vdW-DF3-opt2 predicts that berthierite (FeSb2S4) has a unit cell volume (Z = 4) of 548.8 Å³. r2SCAN gives LaAuTe2 [#166] a unit cell volume (hexagonal axes) of 371.1 Å³ and a number of formula units Z of 3. PBE+U gives Pb2MnNiO5 [#46] a unit cell volume of 515.2 Å³, a number of formula units Z of 4 and a volume per atom of 14.31 Å³. r²SCAN+rVV10 predicts that Na2ThPa2Te6 [#12] has a unit cell volume (22 atoms) of 755.0 Å³. r2SCAN gives Li2CdZnP2 [#160] a unit cell volume (hexagonal axes) of 309.1 Å³ and a number of formula units Z of 3. r2SCAN predicts that Nb2MoRh9 [P4/mmm] has a unit cell volume of 171.8 Å³ and a number of atoms in the cell of 12. PBE gives VWN2 [R-3m] (remark: doubtful) a unit cell volume (hexagonal axes, 12 atoms) of 114.6 Å³. r2SCAN predicts that Li3MgPt2Ge2 [#160] has a unit cell volume (hexagonal axes) of 341.8 Å³ and a number of atoms in the cell of 24. PBEsol gives LuZr3 [P-6m2] a unit cell volume of 93.71 Å³ and a number of atoms in the cell of 4. r²SCAN+rVV10 gives C4H4FN3O [P21/c] a unit cell volume of 470.6 Å³, a number of atoms in the cell of 52 and a volume per atom of 9.050 Å³. r2SCAN predicts that 6H-SiC [P63mc] has a unit cell volume (12 atoms) of 124.0 Å³. r2SCAN gives CaLuHg6 [#187] a unit cell volume (Z = 1) of 187.4 Å³ and a volume per atom of 23.42 Å³. r²SCAN+rVV10 predicts that InBS3 [Cc] has a unit cell volume of 388.0 Å³ and a number of formula units Z of 4. PET-OMat-S (machine-learned potential) predicts that CaPbSn2O6 [#123] has a unit cell volume (10 atoms) of 137.5 Å³ and a volume per atom of 13.75 Å³. r2SCAN predicts that Ta5Cr [C2/m] has a unit cell volume of 204.1 Å³, a number of formula units Z of 2 and a volume per atom of 17.01 Å³. PBEsol gives TaAs [P63mc] a unit cell volume (Z = 2) of 72.35 Å³.